Calculated properties

| Crystal | Space group | Case | Theory | Remark | Result |
|---|---|---|---|---|---|
| CaMgB14 | Imma | B vacancy, site 8h at 0 0.14 0.38 | r2SCAN with HSE06 band edges | - | luminescence band width at 300 K for capture of a hole by the defect with charge 0 0.30 eV |
| AlGa2N3 | Imm2 | Ga_i | r2SCAN with HSE06 band edges | - | luminescence band width at 300 K for capture of a hole by the defect with charge +1 0.61 eV |
| 2H-MoS2 | P63/mmc | Pd on Mo's site | r2SCAN+rVV10 with HSE06 band edges | - | free-to-bound emission linewidth at 300 K (electron capture in charge state 0) 0.19 eV |
| HfLi2O3 | C2/c | Mn_Hf | r2SCAN with HSE06 band edges | further charges may be stable | luminescence band width at 300 K for capture of a hole by the defect with charge -1 0.75 eV |
| ZrO2 | Pca21 | interstitial Co | r2SCAN with HSE06 band edges | further charges may be stable | free-to-bound emission linewidth at 300 K (electron capture in charge state +2) 0.70 eV |
| monoclinic Ga2O3 | - | Na_Ga, Wyck. 4i, x/a = 0.34, y/b = 0, z/c = 0.19 | hybrid DFT (HSE06) | - | free-to-bound emission linewidth at 300 K (electron capture in charge state -1) 0.68 eV |
| Ba2InNbO6 | Fm-3m | Ba vacancy | r2SCAN with HSE06 band edges | further charges may be stable | free-to-bound emission linewidth at 300 K (electron capture in charge state -1) 0.65 eV |
| SiS2 | P21/c | P_S, 4e Wyckoff site, (x, y, z) = (0.25, 0.14, 0.49) | r2SCAN+rVV10 with HSE06 band edges | - | luminescence band width at 300 K for capture of a hole by the defect with charge -1 0.39 eV |
| ordered Hf0.25Zr0.75O2 | I-42m | Hf_i | hybrid DFT (HSE06) | further charges may be stable | luminescence band width at 300 K for capture of a hole by the defect with charge +3 0.58 eV |
| YAuS2 | R-3m | Cr on Y's site | r2SCAN+rVV10 with HSE06 band edges | - | luminescence band width at 300 K for capture of a hole by the defect with charge -1 0.40 eV |
| Sc2TeO6 | P42/mnm | Sc on Te's site | r2SCAN with HSE06 band edges | - | free-to-bound emission linewidth at 300 K (electron capture in charge state -2) 0.70 eV |
| 2H-WSe2 | P63/mmc | F on Se's site | r2SCAN+rVV10 with HSE06 band edges | - | luminescence band width at 300 K for capture of a hole by the defect with charge 0 0.35 eV |
| ferroelectric LiNbO3 | R3c | In on Li's site | DD-RSH-CAM | further charges may be stable | luminescence band width at 300 K for capture of a hole by the defect with charge +1 0.66 eV |
| ScYRb2Te4 | P2/m | Zr_Sc | r2SCAN+rVV10 with HSE06 band edges | - | luminescence band width at 300 K for capture of a hole by the defect with charge 0 0.27 eV |
| C4H7ClN2Na2O4S | Imma | V_N | r2SCAN+rVV10 with HSE06 band edges | - | free-to-bound emission linewidth at 300 K (electron capture in charge state +1) 0.77 eV |
| Ba2SrTeO6 | R-3 | F on O's site | r2SCAN with HSE06 band edges | - | luminescence band width at 300 K for capture of a hole by the defect with charge -1 0.75 eV |
| Ca2Sb2O7 | Imma | Si_Sb, Wyckoff position 4d (0.25, 0.25, 0.75) | r2SCAN with HSE06 band edges | further charges may be stable | free-to-bound emission linewidth at 300 K (electron capture in charge state 0) 0.77 eV |
| MgSeO4 | Pnma | Li_Mg | r2SCAN with HSE06 band edges | - | free-to-bound emission linewidth at 300 K (electron capture in charge state 0) 0.81 eV |
| Sr4SbAsO | I4mm | Ni on Sr's site, site 4b at 0 0.5 0.16 | r2SCAN+rVV10 with HSE06 band edges | - | free-to-bound emission linewidth at 300 K (electron capture in charge state 0) 0.35 eV |
| orthorhombic BaF2 | - | V_Ba | r2SCAN with HSE06 band edges | - | free-to-bound emission linewidth at 300 K (electron capture in charge state -1) 0.76 eV |
| Nb2ZnBa3O9 | P-3m1 | F_O, Wyck. 6i, x/a = 0.17, y/b = 0.83, z/c = 0.68 | r2SCAN with HSE06 band edges | further charges may be stable | luminescence band width at 300 K for capture of a hole by the defect with charge 0 0.64 eV |
| CaAl2SiO6 | Cc | Si vacancy | r2SCAN with HSE06 band edges | further charges may be stable | free-to-bound emission linewidth at 300 K (electron capture in charge state -2) 0.71 eV |
| Ga2CaS4 | Fddd | V_Ca, 8b site (0.12, 0.12, 0.62) | r2SCAN with HSE06 band edges | further charges may be stable | free-to-bound emission linewidth at 300 K (electron capture in charge state +2) 0.61 eV |
| La2SiO5 | P21/c | V_Si | r2SCAN with HSE06 band edges | further charges may be stable | free-to-bound emission linewidth at 300 K (electron capture in charge state -3) 0.80 eV |
| normal spinel Al2MgO4 | - | Pr_Mg | r2SCAN with HSE06 band edges | further charges may be stable | luminescence band width at 300 K for capture of a hole by the defect with charge 0 0.73 eV |
| Zn2GaO2N | Cmc21 | C on N's site | r2SCAN with HSE06 band edges | - | luminescence band width at 300 K for capture of a hole by the defect with charge -1 0.46 eV |
| Ba3Si2B6O16 | P-1 | V_O, Wyck. 2i, x/a = 0.37, y/b = 0.95, z/c = 0.2 | r2SCAN with HSE06 band edges | further charges may be stable | luminescence band width at 300 K for capture of a hole by the defect with charge +1 1.17 eV |
| TmRbO2 | R-3m | N_O | r2SCAN with HSE06 band edges | - | free-to-bound emission linewidth at 300 K (electron capture in charge state 0) 0.57 eV |
| ordered MgTe0.5Se0.5 | I-42d | F_Te | r2SCAN+rVV10 with HSE06 band edges | - | luminescence band width at 300 K for capture of a hole by the defect with charge 0 0.59 eV |
| stibioclaudetite (SbAsO3) | P21/c | Sn_Sb | r2SCAN+rVV10 with HSE06 band edges | - | free-to-bound emission linewidth at 300 K (electron capture in charge state 0) 0.56 eV |
| CuYBaSe3 | Cmcm | Zr_Y | r2SCAN+rVV10 with HSE06 band edges | further charges may be stable | luminescence band width at 300 K for capture of a hole by the defect with charge 0 0.28 eV |
| orthorhombic perovskite ScYO3 | - | V_O, 8d site (0.19, 0.57, 0.69) | r2SCAN with HSE06 band edges | further charges may be stable | luminescence band width at 300 K for capture of a hole by the defect with charge +1 0.65 eV |